Crystal; Symmetry; Case; Method; Remark; Result; observed
Mg6Si2N; Fm-3m; (100) face, Mg4N termination above Mg2Si2; r2SCAN meta-GGA; -; WF 3.42 eV; -
AuGaSn; F-43m; -; vdW-DF3-opt1; -; "DOS near EF (about ±0.2 eV) 0.359 states/eV per atom; average band velocity magnitude at EF 10.51 10⁵ m/s"; -
MgTi2VO6; R3; at 300 K; r²SCAN+U; -; "κ_lat (a axis) 12 W/(m K); lattice thermal conductivity along the b axis 12 W/(m K); κph ∥ c 13 W/(m K)"; -
KLiIrCl6; P-31c; -; r²SCAN+rVV10; -; "effective mass of conduction electrons within the a–b plane 11 mₑ; me* along c 25 mₑ"; -
Pd5Ag3; Fmmm; -; r2SCAN meta-GGA; metallic, and in good metals electrons carry most of the heat; "ratio of bulk modulus to shear modulus 3.10; longitudinal sound velocity 4.37 km/s; speed of sound (transverse waves) 2.07 km/s; mean sound velocity vm 2.33 km/s; Debye temperature (ΘD) 277 K; minimum lattice thermal conductivity κ_min 0.75 W/(m K)"; -
Mg2CdZnS4; P-4m2; -; r2SCAN meta-GGA; -; "lowest q = 0 optical phonon frequency ν_opt (minus sign if imaginary) 55.48 1/cm; lattice thermal conductivity at 300 K, averaged over x, y and z 10.06 W/(m K); κ_lat ⊥ c at 300 K 11.63 W/(m K); c-axis lattice thermal conductivity at 300 K 6.932 W/(m K); average κL at 300 K (isotopically pure) 10.44 W/(m K)"; -
Ni5PdPt6; Cmmm; -; r2SCAN meta-GGA; -; "⟨q_Bader⟩(Ni) 0.45 e; ⟨q_Bader⟩(Pd) 0.03 e; ⟨q_Bader⟩(Pt) -0.38 e"; -
Ca2Pt4AgGe3; P-4m2; -; r2SCAN meta-GGA; -; "absorption cross section per unit volume of a small sphere in water from 400 to 700 nm 25 μm²/μm³; absorption cross section per unit volume of a small sphere in water from 700 to 1350 nm 6.3 μm²/μm³"; -
Ca2PdIn; R3m; -; r²SCAN+rVV10; -; "n(Pd 4d) per atom summed over filled states 9.5; occupied Pd 4d band centre relative to EF -2.79 eV; n(In 5s) per atom summed over filled states 1.5; occupied In 5s band centre relative to EF -5.56 eV; n(In 5p) per atom summed over filled states 3.2; occupied In 5p band centre relative to EF -1.64 eV"; -
A-type lanthanum(III) oxide; -; point defect Fe_{La}; r²SCAN with HSE06 band edges; further charges may be stable; "0–0 transition energy for hole capture starting from charge state -1 3.32 eV; relaxation energy for hole capture in charge state -1 1.54 eV; average phonon energy ⟨ħω⟩ for hole trapping at a defect of charge -1 36 meV; Huang–Rhys factor (lower bound) for hole capture in the -1 charge state 43.2; classical nonradiative hole-trapping barrier (defect charge -1 before capture) 0.51 eV; vertical emission energy for radiative hole capture by the -1 state 1.78 eV"; -
TiW2; P-3m1; -; r2SCAN meta-GGA; -; "average Bader volume of Ti 9.9 Å^3; average Bader volume of W 18.9 Å^3"; -
HfZnGe; I4/mmm; -; r2SCAN meta-GGA; -; "absorption cross section per unit volume of a small sphere in water from 400 to 700 nm 11 μm²/μm³; absorption cross section per unit volume of a small sphere in water from 700 to 1350 nm 6.2 μm²/μm³"; -
RbCd(CO3)F; P-6c2; holes; r²SCAN with spin–orbit coupling; The holes are so heavy that they may hop rather than move in bands, which the calculation assumes; "thermopower at 900 K for a doping level of 1e+18 cm⁻³ 889 μV K⁻¹; thermopower at 900 K for a doping level of 1e+19 cm⁻³ 691 μV K⁻¹; thermopower at 900 K for a doping level of 1e+20 cm⁻³ 492 μV K⁻¹; thermopower at 900 K for a doping level of 1e+21 cm⁻³ 291 μV K⁻¹"; -
Ba2PdPtGa6; R-3m; -; r2SCAN meta-GGA; -; "shear modulus G 39.5 GPa; tensile modulus 101 GPa; Poisson's ratio (μ) 0.27; calculated density 7.37 g/cm^3; bulk modulus −V(∂P/∂V) 73.8 GPa; A^U 1.2"; -
triiron aluminide; Fm-3m; under uniaxial strain of -1.2% in the [111] direction; GGA-PBEsol; -; calculated band-gap energy 0.00 eV; unstrained Fe3Al (Fm-3m): band gap 0 eV (metallic, no gap)
Ta6InSn; Pm-3; -; v2-sregTM; -; DOS near EF (about ±0.2 eV) 1.346 states/eV per atom; -
Y2Au2Sn; P4/mbm; -; r2SCAN meta-GGA; -; mean atomic volume 23.4 Å³/atom; -
Rb3Ga6Ge7As4; F-43m; -; r²SCAN+rVV10; -; "shear modulus G 37 GPa; tensile modulus 89 GPa"; -
MgRhTeO6; P-31c; -; r2SCAN meta-GGA; -; D(EF) 0.34 per eV per atom; -
CoMn5Se12; C2/m; -; r²SCAN+rVV10; -; "n(Co 3d) per atom summed over filled states 7.7; occupied Co 3d band centre relative to EF -1.65 eV; n(Mn 3d) per atom summed over filled states 5.3; occupied Mn 3d band centre relative to EF -3.57 eV; n(Se 4p) per atom summed over filled states 4.5; occupied Se 4p band centre relative to EF -3.21 eV"; -
BaSrGaGeN; P2_1/m; -; r²SCAN+rVV10; -; mean atomic volume 24.8 Å³/atom; -
ScIr2Ga; Fm-3m; -; r²SCAN+rVV10; -; bulk modulus 220 GPa; -
Na4AuCl3; Pm-3m; -; GGA-PBEsol; -; CBM effective mass 0.46 mₑ; -
FrRbNaSb; P-3m1; -; HSE06 hybrid DFT; -; "calculated min. direct gap 0.78 eV; calculated band gap in the presence of spin-orbit coupling 0.60 eV; calculated smallest direct gap including spin–orbit coupling (SOC) 0.60 eV"; -